DFT results

Q: What does PBEsol give for TaWMo2N4 (Pmm2)?
A: The lowest zone-center optical phonon frequency (negative if imaginary) is 127.4 cm^-1, the electron-phonon coupling constant λ is 0.920 and the electronic mean free path at T = 300 K is 3.178 nm.

Task: estimate the r2SCAN + spin-orbit coupling result for valence-band holes in Cl4K2Mg (I4/mmm).
Answer: thermoelectric power (TEP) at 300 K with doping of 1e+18 per cubic centimetre 684 uV/K, thermoelectric power (TEP) at 300 K with doping of 1e+19 per cubic centimetre 486 uV/K, thermoelectric power (TEP) at 300 K with doping of 1e+20 per cubic centimetre 291 uV/K and thermoelectric power (TEP) at 300 K with doping of 1e+21 per cubic centimetre 126 uV/K